First-principles data

Compound & Symmetry & Case & lab value & Functional & Result \\
\hline
ordered Mg$_{0.2}$Zn$_{0.8}$Se & I-4m2, no. 119 & - & - & HSE & calculated minimum direct band gap 2.532 eV \\
ordered ZnSe$_{0.5}$S$_{0.25}$Te$_{0.25}$ & I-42m, no. 121 & - & - & SCAN & calculated minimum direct band gap 1.767 eV \\
SnTi$_{2}$SSe$_{5}$ & P3m1, no. 156 & same cell size and shape as Hf$_{2}$SnSSe$_{5}$ & - & GW (G₀W₀@HSE06) & calculated minimum direct band gap 1.156 eV \\
SnPb$_{2}$Mg$_{2}$S$_{5}$ & R3m, no. 160 & at a pressure of 1 GPa & - & r2SCANh & calculated minimum direct band gap 1.433 eV \\
SnAlCuSe$_{4}$ & Imma, no. 74 & - & - & HSE & calculated minimum direct band gap 0.938 eV \\
ordered In$_{0.2}$Ga$_{0.6}$Al$_{0.2}$Sb & R3m, no. 160 & -2% (0001) biaxial strain & - & HSE & calculated minimum direct band gap 0.565 eV \\
ZrLa$_{2}$CaO$_{6}$ & R3, no. 146 & - & - & B1WC & calculated minimum direct band gap 6.028 eV \\
KCN (potassium cyanide) & Pmmn, no. 59 & (001) face, t$_{film}$ = 15.8 Å & - & HSE & calculated minimum direct band gap 6.593 eV \\
Bi2Sb2STe5 & P2/m & +0.5% biaxial strain in the (001) plane & - & HSE06+D3 & calculated minimum direct band gap 0.441 eV; E$_{strained}$ − E$_{unstrained}$ 0.347 meV/atom; average in-plane normal stress (+ tensile, − compressive) 0.361 GPa \\
CdS (cadmium sulphide) & Pmmn, no. 59 & (010) face, t$_{film}$ = 6.4 Å & bulk CdS (P63mc): band gap 2.42 eV (bulk) & HSE & calculated minimum direct band gap 2.660 eV \\
Mg$_{3}$BN$_{3}$ (magnesium boron nitride) & P4/mmm, no. 123 & +1% (001) biaxial strain & - & HSE12s & calculated minimum direct band gap 1.519 eV; median photon energy of the optical transitions 9.224 eV \\
Al$_{2}$GaAs$_{2}$Sb & I-4m2, no. 119 & +2.25% [100] uniaxial strain, lateral dimensions fixed & - & TASK & calculated minimum direct band gap 1.758 eV \\
Ga7AlS8 & P3m1 & - & - & HSE06+D3(BJ) & calculated minimum direct band gap 2.788 eV; hole conductivity effective mass (directional harmonic mean) 0.507 m₀ \\
double perovskite La$_{2}$MgGeO$_{6}$ & - & at a pressure of 20 GPa & - & HSE & calculated minimum direct band gap 6.079 eV \\
ordered NaMg$_{0.5}$Zn$_{0.5}$As & P-4m2, no. 115 & - & - & r²SCAN & calculated minimum direct band gap 1.100 eV \\
KRhSe2 & P-3m1 & (10-10) surface, 6.6 Å film & - & GW (G₀W₀@PBEsol) & calculated minimum direct band gap 1.141 eV \\
ordered AlP$_{0.6}$As$_{0.4}$ & R3m, no. 160 & +2.4% (0001) biaxial strain & - & r2SCAN-L & calculated minimum direct band gap 2.220 eV \\
InCd$_{2}$AgSe$_{4}$ & Cm, no. 8 & - & - & HSE & calculated minimum direct band gap 0.752 eV \\
TeCl$_{4}$ (tellurium tetrachloride) & I4$_{1}$/amd, no. 141 & - & - & PBE0@PBE & calculated minimum direct band gap 4.692 eV \\
C14H24Si2 & C2/m & at 0.5 GPa & - & GGA-PBEsol & calculated minimum direct band gap 4.602 eV \\
ordered RbCl$_{0.25}$Br$_{0.75}$ & Pm-3m, no. 221 & - & - & GGA-PBEsol & calculated minimum direct band gap 4.352 eV \\
Bi$_{2}$GeO$_{5}$ & Cmc2$_{1}$, no. 36 & -0.75% (100) biaxial strain & Bi2GeO5 (orthorhombic, Cmc21): optical gap 3.35 eV (powder, nanostructure, from absorption edge near 370 nm, nanosheet microflowers, UV-vis diffuse reflectance) & HSE & calculated minimum direct band gap 3.932 eV \\
ordered HgIn$_{0.5}$Al$_{0.5}$F$_{2}$ & P1, no. 1 & - & - & HSE & calculated minimum direct band gap 0.941 eV \\
VZnAgO$_{4}$ & - & (100)-oriented film, ~8 Å thick & - & DFT-LDA & calculated minimum direct band gap 2.142 eV \\